DFT results

Within r2SCAN shifted to the HSE06 gap, monoclinic RhTl2K3O6 (C2/m) is found to have a RI (long-wavelength limit) of 2.37, an ε_∞ of 5.63, an index of refraction at 589 nm of 2.71, a zero-frequency electronic birefringence Δn(0) of 0.478, a birefringence at a wavelength of 589 nm of 0.825 and an absorption threshold for vertical transitions at α = 1 μm⁻¹ of 2.26 eV.
monoclinic CrCs2H4F10 (P21/c) was studied in r2SCAN+U shifted to the HSE06 gap, where its RI (long-wavelength limit) equals 1.46, its ε_∞ equals 2.14, its index of refraction at 589 nm equals 1.48, its zero-frequency electronic birefringence Δn(0) equals 0.072, its birefringence at a wavelength of 589 nm equals 0.079 and its Abbe value equals 51.
tetragonal Pb2Fr3F7 (I4/mmm) was studied in r2SCAN shifted to the HSE06 gap with spin–orbit coupling, where its RI (long-wavelength limit) equals 1.71, its ε_∞ equals 2.94, its index of refraction at 589 nm equals 1.76, its zero-frequency electronic birefringence Δn(0) equals 0.008, its birefringence at a wavelength of 589 nm equals 0.016 and its Abbe value equals 22.
monoclinic In2Pb3Br8 (C2/m) was studied in r2SCAN+rVV10 shifted to the HSE06 gap, where its RI (long-wavelength limit) equals 2.17, its ε_∞ equals 4.71, its index of refraction at 589 nm equals 2.31, its zero-frequency electronic birefringence Δn(0) equals 0.073, its birefringence at a wavelength of 589 nm equals 0.117 and its Abbe value equals 10.
Within r2SCAN shifted to the HSE06 gap, rhombohedral NaLaTi2O6 (sodium lanthanum titanate) (R3) is found to have a RI (long-wavelength limit) of 2.24, an ε_∞ of 5.02, an index of refraction at 589 nm of 2.32, a zero-frequency electronic birefringence Δn(0) of 0.045, a birefringence at a wavelength of 589 nm of 0.049 and an Abbe value of 20.
rhombohedral AgBiS2 (silver bismuth sulfide) (R-3m) was studied in r2SCAN shifted to the HSE06 gap, where its RI (long-wavelength limit) equals 3.75, its ε_∞ equals 14.1, its index of refraction at 589 nm equals 5.03, its zero-frequency electronic birefringence Δn(0) equals 0.192, its birefringence at a wavelength of 589 nm equals 0.785 and its absorption threshold for vertical transitions at α = 1 μm⁻¹ equals 1.85 eV.
Ba3PtSe2 (Immm) was studied in r2SCAN+rVV10 shifted to the HSE06 gap, where its RI (long-wavelength limit) equals 2.54, its ε_∞ equals 6.44, its index of refraction at 589 nm equals 2.86, its zero-frequency electronic birefringence Δn(0) equals 0.034, its birefringence at a wavelength of 589 nm equals 0.090 and its absorption threshold for vertical transitions at α = 1 μm⁻¹ equals 2.70 eV.
Within r2SCAN shifted to the HSE06 gap, Tl2AgAl3F12 (R-3m) is found to have a RI (long-wavelength limit) of 1.56, an ε_∞ of 2.44, an index of refraction at 589 nm of 1.58, a zero-frequency electronic birefringence Δn(0) of 0.003, a birefringence at a wavelength of 589 nm of 0.004 and an Abbe value of 57.
Within r2SCAN shifted to the HSE06 gap, Ba3CaP2N6 (P-3m1) is found to have a RI (long-wavelength limit) of 2.11, an ε_∞ of 4.44, an index of refraction at 589 nm of 2.19, a zero-frequency electronic birefringence Δn(0) of 0.161, a birefringence at a wavelength of 589 nm of 0.187 and an absorption threshold for vertical transitions at α = 1 μm⁻¹ of 3.36 eV.
Within r2SCAN+rVV10 shifted to the HSE06 gap, orthorhombic RuOBrCl (Imm2) is found to have a RI (long-wavelength limit) of 3.39, an ε_∞ of 11.5, a zero-frequency electronic birefringence Δn(0) of 2.337, a birefringence at a wavelength of 589 nm of 12.37, an absorption threshold for vertical transitions at α = 1 μm⁻¹ of 1.98 eV and a calculated absorption onset relative to the band gap of 0.00 eV.
Within r2SCAN+U shifted to the HSE06 gap, LiCo2O4 (P2/m) is found to have a RI (long-wavelength limit) of 2.49, an ε_∞ of 6.20, an index of refraction at 589 nm of 2.72, a zero-frequency electronic birefringence Δn(0) of 0.453, a birefringence at a wavelength of 589 nm of 0.581 and an absorption threshold for vertical transitions at α = 1 μm⁻¹ of 2.51 eV.
niocalite (NbCa7Si4O17F) was studied in r2SCAN shifted to the HSE06 gap, where its RI (long-wavelength limit) equals 1.71, its ε_∞ equals 2.92, its index of refraction at 589 nm equals 1.73, its zero-frequency electronic birefringence Δn(0) equals 0.020, its birefringence at a wavelength of 589 nm equals 0.023 and its Abbe value equals 53.